Calculated properties

compound  space group  system  theory  remark  result
Ba₂Mg₄AuGe₃  P4̄m2, No. 115  -  DFT (r2SCAN)  -  unscreened plasma energy of free electrons 3.44 eV; least unscreened plasma energy over polarisations 1.17 eV; lowest plasmon 11.48 eV; sunlight absorbed by an opaque piece 51 %; daylight through a 10 nm film 38 %; width of hyperbolic range 0.25 eV
SbPO₂Cl₆  P2₁/c, No. 14  -  r2SCAN+rVV10 shifted to the HSE06 gap  -  onset of direct absorption at 1 per μm 3.88 eV; computed onset above band gap 0.12 eV; onset of direct absorption at 10 per μm 4.46 eV; direct absorption at 589 nm 0.00 per μm; efficiency of an ideal solar cell 0.5 μm thick by direct absorption 0.2 %
SrCa₂BiN  P4/mmm, No. 123  O_Bi, in the growth environment that most promotes this defect  r2SCAN+rVV10 with HSE06 band edges  -  formation energy with Fermi level in mid gap 2.16 eV
C₁₀H₁₀ClN₃O₂S  P1̄, No. 2  -  r2SCAN+rVV10  -  electron mass (at 15° from a) 3.7 m_e; electron mass (at 18° from the normal to the ab plane) 6.2 m_e
Ba₃Mn₂ScO₉  P6₃/mmc, No. 194  at a temperature of 600 K  r2SCAN+U  -  lattice thermal conductivity within one 100 nm grain (a) 1.6 W/(m K); lattice thermal conductivity within one 100 nm grain (b) 1.6 W/(m K); lattice thermal conductivity within one 100 nm grain (c) 1.9 W/(m K)
HfNbNi14  P4/mmm  -  DFT (r2SCAN)  -  states at Fermi level with spin-orbit coupling 0.70 per eV per atom; cohesive energy with spin-orbit coupling 4.91 eV/atom
Hf₃Co₄Ge₂Si₂  Immm, No. 71  (011) slab  DFT (r2SCAN)  -  work function 4.0 eV
Ga₂SeS  R3m, No. 160  uniaxially strained by +1% along [11̄00], zero transverse strain  SevenNet-l3i5+D3(BJ) (machine-learned potential)  -  lowest optical phonon at the zone centre (negative if imaginary) 14.45 cm⁻¹
Rb₂PtC₂  P3̄m1, No. 164  -  DFT (r2SCAN)  -  highest polar longitudinal frequency 554 cm-1
In₄Al₂P₅As  Pmm2, No. 25  Ga_Al (site 1 of 2), sublattice concentration 1/4  DFT (r2SCAN)  -  lattice constant a 4.087 Å; lattice constant b 4.088 Å; lattice constant c 17.42 Å; mean distance from the doped site to its 4 nearest neighbours 2.416 Å; change in volume per atom 0.020 %
strontium tungstate (SrWO₄)  P4/nbm, No. 125  Sm_Sr  r2SCAN with HSE06 band edges  further charges may be stable  zero phonon line (hole capture at charge 0) 4.23 eV; relaxation energy (hole capture at charge 0) 1.03 eV; mean phonon energy (hole capture at charge 0) 81 meV; lower bound on the Huang Rhys factor (hole capture at charge 0) 12.7; classical barrier to nonradiative capture (hole capture at charge 0) 2.49 eV; emission peak if radiative (hole capture at charge 0) 3.20 eV
Os(0001) on C-ended WC(0001) (tungsten carbide structure)  -  -  r2SCAN+rVV10  -  work of separation 6.42 J/m²; work of adhesion (at most twice the metal's surface energy) 6.42 J/m²; contact angle 40.3 degrees; spacing 1.46 Å
BaCuBiS₃  P2₁/m, No. 11  +1.5% axial strain in the [010] direction  DFT (r2SCAN)  -  computed smallest direct gap 1.067 eV
Ca₂Cu₂HfS₅  C2/m, No. 12  at a temperature of 300 K  DFT (r2SCAN)  -  frequency below which heat is carried in 100 nm grains (50%) 54 cm-1; frequency below which heat is carried in 100 nm grains (90%) 151 cm-1
Sc₃MnPd₁₂  P4/mmm, No. 123  -  DFT (r2SCAN)  metallic, and in good metals electrons carry most of the heat  bulk over shear modulus 2.80; longitudinal sound speed 4.89 km/s; transverse sound speed 2.40 km/s; mean sound speed 2.70 km/s; Debye temperature 322 K; minimum lattice thermal conductivity 0.87 W/(m K)
Sc2Ni3Si  P63/mmc  (10-12) surface, ending in Sc over 2 Ni, Sc and Ni  DFT (r2SCAN)  -  outer atoms move out from slab middle (Sc) -0.18 Å